Calculated properties

1. CaMgBi2 (I4/mmm): r²SCAN+rVV10 cell volume (16 atoms) 470.7 Å³
2. Ru₂O₅ (C2/c): r2SCAN meta-GGA cell volume (28 atoms) 296.0 Å³
3. rock salt PbTe: SevenNet-0 (machine-learned potential) cell volume (Z = 4) 283.2 Å³, volume per atom 35.41 Å³
4. W₂HfSi₂C₅ (P3m1): HSE06 hybrid DFT cell volume (Z = 1) 123.7 Å³
5. Ta₂RhGa₃ (P6₃/mmc): r2SCAN meta-GGA cell volume 180.8 Å³, number of formula units Z 2
6. SrBiS₂F (P4/nmm): SevenNet-l3i5+D3(BJ) (machine-learned potential) cell volume 225.1 Å³, number of formula units Z 2
7. GePb₂C₂Sn (I4̄m2): PET-OMat-S (machine-learned potential) cell volume 271.5 Å³, number of atoms in the cell 12, volume per atom 22.63 Å³
8. Tl2MnBr5 (Cm): r²SCAN+U+rVV10 cell volume 524.0 Å³, number of formula units Z 2
9. Bi₂Ge₃O₉ (P6₃/m): optB86b-vdW cell volume (28 atoms) 420.3 Å³, volume per atom 15.01 Å³
10. La3SnO6 (R-3): HSE06 hybrid DFT cell volume (hexagonal axes) 1044 Å³, number of atoms in the cell 60
11. CdZnPb₂As₄ (I4̄): r²SCAN+rVV10 cell volume 445.6 Å³, number of atoms in the cell 16
12. CaNiAu (Imma): PET-OMat-S (machine-learned potential) cell volume 220.5 Å³, number of atoms in the cell 12, volume per atom 18.37 Å³